{"compound": "2H-CuGaO2", "method": "r2SCAN + SOC", "remark": "The undoped crystal's own electrons and holes change the coefficient by 10 μV/K or more up to 10¹⁸ per cm³ at 900 K, and the second set's often at heavier doping and lower temperature too. Those values hang on the gap, and on giving electrons and holes the same relaxation time. r2SCAN usually makes a gap too narrow. HSE06 gives these bands a gap of 2.44 eV", "relaxation-time-normalized electrical conductivity of the undoped crystal parallel to the a axis at 900 K [×10¹⁸ per Ω m s]": 0.0067, "undoped electrical conductivity over relaxation time along the c axis at 900 K [×10¹⁸ per Ω m s]": 0.0081}
{"compound": "Cu2MgSiTe3S", "space_group": "Cm, no. 8", "method": "HSE06 + SOC", "electrical conductivity per relaxation time σ/τ of the undoped material at 900 K [×10¹⁸ per Ω m s]": 0.00023}
{"compound": "Hf2TiNi2Pd2As4", "space_group": "Pm, no. 6", "method": "HSE06 + SOC", "intrinsic conductivity per relaxation time σ/τ at 300 K along the least conductive axis [×10¹⁸ per Ω m s]": 7.3, "intrinsic conductivity per relaxation time σ/τ at 600 K along the least conductive axis [×10¹⁸ per Ω m s]": 8.9, "intrinsic conductivity per relaxation time σ/τ at 900 K along the least conductive axis [×10¹⁸ per Ω m s]": 11}
{"compound": "LuCuS2", "space_group": "P3m1, no. 156", "method": "r2SCAN + SOC", "electrical conductivity per relaxation time σ/τ of the undoped material at 900 K [×10¹⁸ per Ω m s]": 0.00069}
{"compound": "Nd2O2Te", "space_group": "I4/mmm, no. 139", "method": "r2SCAN + SOC", "electrical conductivity per relaxation time σ/τ of the undoped material at 900 K [×10¹⁸ per Ω m s]": 0.00022}
{"compound": "vacancy-ordered double perovskite Cs2PtI6", "method": "r2SCAN + SOC", "remark": "The undoped crystal's own electrons and holes change the coefficient by 10 μV/K or more up to 10¹⁹ per cm³ at 600 K and up to 10²⁰ at 900 K, and the second set's often at heavier doping and lower temperature too. Those values, of which some even have their sign reversed, hang on the gap, and on giving electrons and holes the same relaxation time. r2SCAN usually makes a gap too narrow. HSE06 gives these bands a gap of 1.04 eV", "electrical conductivity per relaxation time σ/τ of the undoped material at 300 K [×10¹⁸ per Ω m s]": 0.00019, "electrical conductivity per relaxation time σ/τ of the undoped material at 600 K [×10¹⁸ per Ω m s]": 0.072, "electrical conductivity per relaxation time σ/τ of the undoped material at 900 K [×10¹⁸ per Ω m s]": 0.68}
{"compound": "MgSnTe2", "space_group": "R-3m, no. 166", "method": "r2SCAN + SOC", "remark": "The undoped crystal's own electrons and holes change the coefficient by 10 μV/K or more up to 10¹⁹ per cm³ at 300 K, up to 10²⁰ at 600 K and up to 10²⁰ at 900 K, and the second set's often at heavier doping and lower temperature too. Those values, of which some even have their sign reversed, hang on the overlap, and on giving electrons and holes the same relaxation time. r2SCAN can close a real gap. HSE06 gives these bands no gap", "electrical conductivity per relaxation time σ/τ of the undoped material at 300 K [×10¹⁸ per Ω m s]": 5.4, "electrical conductivity per relaxation time σ/τ of the undoped material at 600 K [×10¹⁸ per Ω m s]": 8.3, "electrical conductivity per relaxation time σ/τ of the undoped material at 900 K [×10¹⁸ per Ω m s]": 12}
{"compound": "ordered AgGaTe1.5Se0.5", "space_group": "C2, no. 5", "method": "HSE06 + SOC", "electrical conductivity per relaxation time σ/τ of the undoped material at 600 K [×10¹⁸ per Ω m s]": 4.7e-05, "electrical conductivity per relaxation time σ/τ of the undoped material at 900 K [×10¹⁸ per Ω m s]": 0.0035}